{"formula": "tetragonal MgIn2I4", "sg": "P42/mbc", "case": "(201) facet", "xc": "r2SCAN", "surface energy per unit area [J m⁻²]": 0.07}
{"formula": "orthorhombic Li2ZnF4", "sg": "Imma", "case": "(001) facet", "xc": "r2SCAN", "surface energy per unit area [J m⁻²]": 0.60}
{"formula": "4H-GaAs", "case": "(11-20) facet", "measured": "GaAs (F-43m): surface energy 0.76 J/m² (single crystal, (110) face, double cantilever beam)", "xc": "r2SCAN+rVV10", "surface energy per unit area [J m⁻²]": 0.80}
{"formula": "orthorhombic BaLaGa3O7", "sg": "Cmm2", "case": "(100) facet", "xc": "r2SCAN", "surface energy per unit area [J m⁻²]": 1.27}
{"formula": "orthorhombic Ti2As", "sg": "Pnma", "case": "(001) facet, 8.1 Å film", "xc": "r2SCAN", "surface energy per unit area [J m⁻²]": 1.85}
{"formula": "hexagonal BaHg5", "sg": "P6/mmm", "case": "(21-30) facet", "xc": "PBEsol", "surface energy per unit area [J m⁻²]": 0.46}
{"formula": "tetragonal CaRhSi", "sg": "P4/nmm", "case": "(100) facet, 6.1 Å film", "xc": "PET-OMAD-S (machine-learned potential)", "surface energy per unit area [J m⁻²]": 1.20}
{"formula": "hexagonal Fe3Al", "sg": "P63/mmc", "case": "(10-10) facet, 8.8 Å film", "xc": "r2SCAN", "surface energy per unit area [J m⁻²]": 1.97}
{"formula": "hexagonal MgCd7O8", "sg": "P-6m2", "case": "(10-12) facet", "xc": "r2SCAN", "surface energy per unit area [J m⁻²]": 0.88}
{"formula": "CaIn3N4", "sg": "P-43m", "case": "(331) surface", "xc": "r2SCAN+rVV10", "surface energy per unit area [J m⁻²]": 1.20}
{"formula": "tetragonal CaCuF4", "sg": "I4/mcm", "case": "(112) facet", "xc": "r2SCAN+U+rVV10", "surface energy per unit area [J m⁻²]": 0.77}
{"formula": "orthorhombic Zn4In2As3I5", "sg": "Pmm2", "case": "(010) facet", "xc": "r2SCAN", "surface energy per unit area [J m⁻²]": 0.15}
{"formula": "Mg2GaPN4", "sg": "Pmn21", "case": "(010) surface", "xc": "r2SCAN", "surface energy per unit area [J m⁻²]": 1.57}
{"formula": "trigonal NH4Ga4F12", "sg": "P3m1", "case": "(11-20) facet", "xc": "r2SCAN", "remark": "perhaps lowered by a distortion", "surface energy per unit area [J m⁻²]": 0.20}
{"formula": "monoclinic Cu3Al5", "sg": "C2/m", "case": "(100) facet, 9.2 Å film", "xc": "PET-OMat-S (machine-learned potential)", "surface energy per unit area [J m⁻²]": 1.04}
{"formula": "monoclinic Lu2Cr2C3", "sg": "C2/m", "case": "(100) facet, terminated by half a layer of C, with Lu beneath", "xc": "r2SCAN", "surface energy per unit area [J m⁻²]": 2.20}
{"formula": "monoclinic Mg2Si2As3P", "sg": "C2", "case": "(210) facet", "xc": "r2SCAN", "surface energy per unit area [J m⁻²]": 0.79}
{"formula": "monoclinic Ca2SmTaO6", "sg": "P21", "case": "(001) facet", "xc": "r2SCAN", "surface energy per unit area [J m⁻²]": 1.22}
{"formula": "trigonal K2TeO3", "sg": "P-3", "case": "(10-12) facet", "xc": "r2SCAN", "surface energy per unit area [J m⁻²]": 0.31}
{"formula": "Ni3Ge2", "sg": "R-3m", "case": "(0001) surface, 12.2 Å film", "xc": "HSE06", "remark": "doubtful: it includes the strain energy of another functional's geometry", "surface energy per unit area [J m⁻²]": 1.47}
{"formula": "trigonal Cs3LaV2O8", "sg": "P-3m1", "case": "(01-12) facet", "xc": "r2SCAN", "surface energy per unit area [J m⁻²]": 0.39}
{"formula": "hexagonal CaAl5", "sg": "P6/mmm", "case": "(10-10) facet", "xc": "r2SCAN+rVV10", "surface energy per unit area [J m⁻²]": 1.04}
{"formula": "triclinic NaP15", "sg": "P-1", "case": "(1-11) facet, terminated by 3 P, with 3 P and 3 P beneath", "xc": "r2SCAN+rVV10", "surface energy per unit area [J m⁻²]": 0.18}
{"formula": "tetragonal MgCdZn2S4", "sg": "I-42m", "case": "(001) facet", "xc": "r2SCAN+rVV10", "surface energy per unit area [J m⁻²]": 0.83}
{"formula": "Ti3PdNi2", "sg": "P4/mmm", "case": "(110) surface, 7.9 Å film", "xc": "PET-OMat-S (machine-learned potential)", "surface energy per unit area [J m⁻²]": 1.59}
{"formula": "orthorhombic V2Cr3Si3", "sg": "Ibam", "case": "(110) facet", "xc": "r2SCAN", "surface energy per unit area [J m⁻²]": 2.15}
{"formula": "cubic Cs2RuOs(CN)6", "sg": "Fm-3m", "case": "(100) facet", "xc": "r2SCAN+rVV10", "remark": "may be polar", "surface energy per unit area [J m⁻²]": 0.73}
{"formula": "cubic RaPo", "sg": "Fm-3m", "case": "(100) facet", "xc": "r2SCAN+rVV10", "surface energy per unit area [J m⁻²]": 0.34}
{"formula": "BaIr", "sg": "P63/mmc", "case": "(10-10) surface, 11.3 Å film", "xc": "PET-OMat-S (machine-learned potential)", "remark": "doubtful: the cells may differ in a second way, such as a distortion that only some of them made, so their differences needn't come from the stated change", "surface energy per unit area [J m⁻²]": 0.67}
{"formula": "cubic Y4Si3", "sg": "I-43d", "case": "(211) facet", "xc": "r2SCAN", "surface energy per unit area [J m⁻²]": 1.34}
{"formula": "Sr3Pt4Al4", "sg": "I-43m", "case": "(110) surface, ending in half a plane of Sr over Pt", "xc": "r2SCAN", "surface energy per unit area [J m⁻²]": 1.03}
{"formula": "orthorhombic U8VMo2Tc", "sg": "Imm2", "case": "(013) facet", "xc": "r2SCAN+rVV10", "surface energy per unit area [J m⁻²]": 2.61}